First-principles data

orthorhombic ScHfSi4 (space group #38) was studied in r2SCAN, where its interband ε_2 at 3 eV equals 17 and its interband ε_2 at 5 eV equals 13.